Q: What does r²SCAN give for KIrS2 in R-3m?
A: The crystallographic density Dx is 6.14 g cm⁻³, the formation energy ΔEcp relative to the most competing phases is -48 meV/atom and the energy of cohesion is 4.35 eV/atom.

Q: What does r²SCAN give for silver(I) metaphosphate (AgPO3) in P21/c?
A: The shear modulus μ is 14.7 GPa, the Young's modulus E is 36.7 GPa, the Poisson's ratio σ is 0.25, the crystallographic density Dx is 4.69 g cm⁻³, the K is 23.4 GPa and the elastic anisotropy index Aᵁ is 1.6.

Q: What does r²SCAN give for TaNiCuAl in F-43m?
A: The Fermi-level DOS including spin-orbit effects is 0.44 per eV per atom and the cohesion energy calculated with SO coupling is 5.17 eV/atom.

Task: estimate the HSE06 result for a Ge_O center (6-fold site) in tetragonal monostrontium ruthenate in I4/mcm (1 of 24 replaced).
Answer: substitution energy 6.00 eV

Task: estimate the r²SCAN result for In2CS in I-42d.
Answer: shear modulus μ 40 GPa and Young's modulus E 103 GPa

Task: estimate the r2SCAN+rVV10 result for Y3AsTe2 in P-3m1.
Answer: B0 72 GPa

Task: estimate the LDA result for NaKRbSb in P63mc.
Answer: wavenumber of the lowest-lying optical phonon at the Brillouin zone centre (negative if imaginary) 39.52 cm⁻¹

Q: What does r2SCAN+rVV10 give for Ba7Sb4O in C2/m?
A: The E_hull is 106 meV/atom, the energy of cohesion is 3.96 eV/atom, the crystallographic density Dx is 4.83 g cm⁻³ and the heat of formation with spin-orbit effects included is -1.496 eV/atom.

Q: What does r²SCAN give for the Ca_Y-Si_Y complex in cubic yttrium(III) oxide (remark: the host may rearrange around Ca_Y–Si_Y(+2))?
A: The transition level ε(2+/+) measured from the VBM is 0.01 eV.

Q: What does r²SCAN give for CrNbP in Pnma (remark: metallic, and in good metals electrons carry most of the heat)?
A: The Pugh ratio (K/G) is 1.61, the longitudinal sound velocity is 7.39 km/s, the S-wave velocity VS is 4.31 km/s, the Debye-averaged speed of sound is 4.78 km/s, the characteristic Debye temperature Θ is 596 K and the κph,min is 1.6 W/m-K.

Task: estimate the r²SCAN result for glaserite-type V2YK3O8.
Answer: mean K Bader volume 19.6 Å3, mean Y Bader volume 12.3 Å3, mean V Bader volume 7.5 Å3 and mean O Bader volume 17.8 Å3

Task: estimate the r2SCAN+U result for W4MgSr6O18 in P1.
Answer: electron effective mass mn* (density of states) 11 m0, CB effective density of states at 300 K 8.8e+20 cm⁻³, ΔE to next CB (same spin) 0.01 eV, energy separation to the opposite-spin conduction band minimum 0.01 eV, effective hole mass 31 m0 and hole DOS effective mass 8.5 m0

Q: What does WC give for Ir2CaSiGe in I4mm (biaxial ε∥ = +2%, (100) plane)?
A: The volume is 17.6 Å³/atom.

Q: What does r²SCAN give for AgMgRuF6 in P-31c?
A: The average spin moment per Ru atom including induced moments is 1 μB.

Q: What does rVV10 give for PtSnSeS2 in C2/m (-2.25% biaxial strain in the (010) plane, other dimensions held)?
A: The wavenumber of the lowest-lying optical phonon at the Brillouin zone centre (negative if imaginary) is 26.85 cm⁻¹.

Q: What does r²SCAN give for SnNa2Br4 in Cmmm?
A: The ΔHf is -1.48 eV/atom.

Task: estimate the r²SCAN result for Sn3Pt2Ba3 in Cmcm.
Answer: interband imaginary permittivity ε″ at 3 eV 9.5 and interband imaginary permittivity ε″ at 5 eV 6.7

Q: What does r²SCAN give for CuEuP in P63/mmc?
A: The shear modulus μ is 56.6 GPa, the Young's modulus E is 137 GPa, the Poisson's ratio σ is 0.21, the crystallographic density Dx is 7.03 g cm⁻³, the K is 78.3 GPa and the elastic anisotropy index Aᵁ is 0.24.

Q: What does r²SCAN give for ZnAgSc2 in Cmcm?
A: The ΔHf is -0.33 eV/atom.

Q: What does r²SCAN give for Ga2Ta2Zr in P4/mbm?
A: The plasma energy ħω_p is 4.34 eV, the root mean square (RMS) electron velocity on the Fermi surface is 4.86 ×10⁵ m/s, the bulk resistivity × electron mean free path is 13.1 ×10⁻¹⁶ Ω m², the smallest intraband plasma frequency is 3.35 eV, the max. plasma freq. is 5.84 eV and the best-axis ρλ is 7.47 ×10⁻¹⁶ Ω m².

Task: estimate the PBEsol result for V2ZnN in R-3m.
Answer: single-crystal elastic constant C13 118.3 GPa, single-crystal elastic constant C33 298.4 GPa, single-crystal elastic constant C44 100.4 GPa, polarization-averaged intraband plasma energy 4.100 eV, in-plane Drude plasma frequency 3.837 eV and c-axis Drude plasma frequency 4.581 eV

Task: estimate the r2SCAN with HSE06 band edges result for Na on In2AsP(001) (remark: this method failed a lab check: a barrier's change between two contacts on one III–V crystal; this method failed a lab check: a barrier's change between two nitrides or other such compounds on Si or Ge).
Answer: ΦBn -0.289 eV and ΦBp 1.04 eV

Task: estimate the LDA result for MgPbSi2Sb4 in I-4 (remark: doubtful: it relaxed to a cell whose proportions differ from the given one's by over 8%).
Answer: ΔHf 0.15 eV/atom

Q: What does r2SCAN+U give for SrNi2As2O8 in R-3?
A: The net magnetization is 0.00 μB per atom.

Task: estimate the r²SCAN result for Ag2Cu9La in R-3m.
Answer: ΔHf -0.06 eV/atom

Q: What does HSE06 give for OsCrPbO6 in P312?
A: The calculated direct band gap is 0.74 eV.

Task: estimate the r2SCAN+rVV10 result for a Ni_Ru center (next to 2 Mo, 5 Ru, 2 Ta and 4 W) in Ru5MoW2Ta2 in P2/m (1 of 15 replaced).
Answer: DOS near EF (about ±0.4 eV) 0.602 states/eV per atom

Task: estimate the r²SCAN result for Co2Ti3ZrGe2 in Pm (remark: doubtful: two programs disagree under PBEsol).
Answer: extinction coefficient k at 589 nm 3.353

Q: What does PBEsol give for Ni2WTiHf2Si6 in Cm (remark: doubtful: the average over energy may be far from the value at the Fermi level itself, and can even change the other way)?
A: The DOS near EF (about ±0.4 eV) is 0.555 states/eV per atom.

Task: estimate the HSE06 result for silver gallium diselenide (AgGaSe2) in P3m1.
Answer: ΔHf -0.40 eV/atom
In the lab, AgGaSe2 (I-42d) shows a formation enthalpy of -239.4 kJ/mol (298 K, EMF).

Task: estimate the r²SCAN result for Ba2ZnSn3 in Pmm2.
Answer: mean Ba Bader volume 30.8 Å3, mean Zn Bader volume 25.4 Å3 and mean Sn Bader volume 38.1 Å3

Task: estimate the r2SCAN and r2SCAN+rVV10 result for NbCu3Te2Se2 in Cmm2.
Answer: maximum Pockels coefficient r_max 1.78 pm/V, (n³r)_max 44.2 pm/V and largest n³r divided by the dielectric constant along the field 4.91 pm/V